## Pd3Pt2Fe3 (R-3m), on the lattice of Co3Pt2Fe3
PBEsol results
net magnetization: 1.23 μ_B/atom

## PdAg7 (Fm-3m)
Meep, on r²SCAN results
extinction ratio of the wire-grid polarizer at 365 nm: 12.8 dB
wire-grid pass-axis transmission (365 nm): 57 %

## MgSe (R3m)
HSE06 results
calculated band gap E_g: 3.68 eV
experiment: MgSe (zinc blende, F-43m): band gap 4.05 eV (300 K)

## RbBr₂ (C2/m, no. 12)
HSE06 results
lowest q = 0 optical phonon frequency ν_opt (minus sign if imaginary): 19.66 cm-1

## Ni₃PdSi₄ (P2₁/m, no. 11)
r2SCAN results
reflectance at 450 nm: 48 %
reflectance at 550 nm: 50 %
reflectance at 633 nm: 49 %
reflectance at 650 nm: 49 %

## Ba3DyRu2O9 (P63/mmc)
r²SCAN shifted to the HSE06 gap results
remark: 4f levels left out
calculated energy difference ΔE (absorption onset minus band gap): 0.10 eV
optical absorption edge at 10 μm⁻¹ (direct transitions only): 1.90 eV
α_dir(589 nm): 3.6 per μm
photovoltaic efficiency limit of a 0.5 μm film from direct optical transitions: 25.5 %

## YbSiF7 (P21)
r2SCAN results
ytterbium 5d occupation number per atom: 0.9
DOS-weighted average of E − E_VBM over occupied Yb 5d states: -3.83 eV
ytterbium 4f occupation number per atom: 13
DOS-weighted average of E − E_VBM over occupied Yb 4f states: -1.06 eV
silicon 3p occupation number per atom: 0.6
DOS-weighted average of E − E_VBM over occupied Si 3p states: -5.68 eV

## YCrTeO6 (P-31c)
r²SCAN+U results
Y RMS displacement per axis at 0 K: 0.036 angstrom
Cr RMS displacement per axis at 0 K: 0.036 angstrom
Te RMS displacement per axis at 0 K: 0.028 angstrom
O RMS displacement per axis at 0 K: 0.053 angstrom

## Ca₂ZnRhO₆ (P2₁/c, no. 14)
r2SCAN results
average spin moment per Rh atom including induced moments: 3 Bohr magnetons

## thulium niobate (TmNbO₄) (C2/c, no. 15), electrons in the conduction band
r²SCAN with spin–orbit coupling results
maximum PF/τ at 300 K: 18 ×10¹⁰ W/(m K² s)
maximum PF/τ at 600 K: 36 ×10¹⁰ W/(m K² s)
maximum PF/τ at 900 K: 40 ×10¹⁰ W/(m K² s)

## AlAsSe3 (Cmc21)
optB88-vdW results
mass per unit volume: 4.45 g cm⁻³
energy relative to competing phases: 29 meV atom⁻¹

## B32 NaIn
r2SCAN results
plasma frequency: 2.9 eV
rms electron speed at E_F: 0.71 ×10⁶ m/s
ħω_ln: 8.6 meV
coupling-weighted RMS phonon energy: 11 meV
λ⟨ω²⟩: 27 meV²
phonon energy at which the cumulative electron-phonon coupling λ(ω) reaches half its total: 9.8 meV

## K3NaTh2O6 (C2/c), F on O's site, site 8f at 0.15 0.27 0.65, in the growth that favours it most
r²SCAN with HSE06 band edges results
remark: further charges may be stable
defect formation energy E^f for a mid-gap Fermi level: 0.20 eV

## Pd8CuP2 (C2/m)
r2SCAN results
principal EFG component V_zz at the Cu site: 0.41 ×10²¹ V/m²
(V_xx − V_yy)/V_zz at the Cu site: 0.51
Cu quadrupolar coupling constant C_Q (absolute value): 2.19 MHz
highest NQR transition frequency for Cu: 1.14 MHz
principal EFG component V_zz at the P site: -1.57 ×10²¹ V/m²
(V_xx − V_yy)/V_zz at the P site: 0.88

## A-type lanthanum oxide, complex formed by hydrogen in an interstitial position and a germanium-for-lanthanum substitution (Hᵢ–Ge_La)
HSE06 results
binding energy (Ge_La⁺ + Hᵢ⁺ → (Ge_La-Hᵢ)²⁺, isolated defects minus complex): 0.70 eV

## KBeH3 (P63/mmc)
r2SCAN results
net magnetization: 0.00 μ_B/atom

## Ag2In8Sn3 (C2/m)
r2SCAN results
DOS at the Fermi level (SOC included): 0.37 per eV per atom

## Cs₄OBrI (I4mm, no. 107)
optB88-vdW results
volume per atom: 43.1 Å^3/atom

## ScHf₂Si₂ (P4/mbm, no. 127)
r2SCAN results
on-site magnetic moment m_Sc: 0.16 Bohr magnetons
on-site magnetic moment m_Hf: 0.09 Bohr magnetons

## SrMg₅Ni₂ (Immm, no. 71)
r2SCAN results
unscreened intraband plasma energy: 4.92 eV
smallest principal Drude plasma energy ħω_p: 4.68 eV
ħω of the lowest plasmon: 10.46 eV
−ε_1/ε_2 at 633 nm: 0.47
solar absorptance α_s (opaque): 28 %
T_lum (film thickness 10 nm): 26 %

## Mg₂ZnAl (Pmmm, no. 47)
r2SCAN results
principal EFG component V_zz at the Mg site: -0.06 ×10²¹ V/m²
(V_xx − V_yy)/V_zz at the Mg site: 0.38
Mg quadrupolar coupling constant C_Q (absolute value): 0.288 MHz
highest NQR transition frequency for Mg: 0.084 MHz
principal EFG component V_zz at the Zn site: 0.77 ×10²¹ V/m²
(V_xx − V_yy)/V_zz at the Zn site: 0.36

## K₂FeCr₂O₈·2H₂O (P1̄, no. 2)
r²SCAN+U results
VB1–VB2 splitting in the spin channel of the VBM: 1.92 eV
splitting between the highest spin-up and highest spin-down valence states: 1.12 eV

## Y₃Pd₂Ge₄ (C2/m, no. 12)
r2SCAN results
elastic stiffness constant C44: 46.4 GPa
elastic stiffness constant C55: 50.8 GPa
elastic stiffness constant C66: 74.4 GPa
elastic stiffness constant C15: -4.6 GPa
elastic stiffness constant C25: 2.3 GPa
elastic stiffness constant C35: -19.4 GPa

## Mg2TlAl2 (P2/m)
HSEsol+SOC results
volume per atom: 20.4 Å^3/atom

## Na₂TlCeSe₄ (P2/m, no. 10)
r²SCAN+rVV10 results
enthalpy of formation: -1.29 eV atom⁻¹

## BaSr₂Ti₂O₇ (I4/mmm, no. 139)
HSE06 results
calculated band gap E_g: 3.35 eV

## Hf₂AsS₂ (R3̄m, no. 166)
r²SCAN+rVV10 results
real part of the dielectric function at 633 nm: 1.5
ε″(633 nm): 7.6

## ScPtZn₂ (Fm3̄m, no. 225)
r2SCAN results
unscreened intraband plasma energy: 5.35 eV
ħω of the lowest plasmon: 15.06 eV
solar absorptance α_s (opaque): 46 %
T_lum (film thickness 10 nm): 27 %
mean imaginary part of the interband dielectric function from 800 to 2500 nm: 10

## MnIn2O4 (Fd-3m)
r²SCAN+U and HSE06 results
frequency ω of the strongest infrared-active mode: 359 cm-1
integrated intensity of the strongest infrared absorption band: 3293 km/mol
ΣI_IR: 4167 km/mol
frequency of the highest polar LO mode: 585 cm-1

## Ni₂PdTe₄ (Fd3̄m, no. 227)
r2SCAN results
enthalpy of formation: -0.27 eV atom⁻¹

## Se₂S (C2, no. 5), vacant selenium site (VSe)
r²SCAN+rVV10 with HSE06 band edges results
remark: From another starting structure this defect rearranged the whole cell, so a lower form exists, its energies are upper limits, and its levels may be wrong
E(+/0) - E_VBM: 0.25 eV
E_CBM - E(+/0): 1.80 eV
E(0/-) - E_VBM: 0.78 eV
E_CBM - E(0/-): 1.27 eV
E(-/2-) - E_VBM: 1.39 eV
E_CBM - E(-/2-): 0.66 eV

## Y₃Rh₂Ir₇ (R3̄m, no. 166)
r2SCAN results
(V_xx − V_yy)/V_zz at the Rh site: 0.00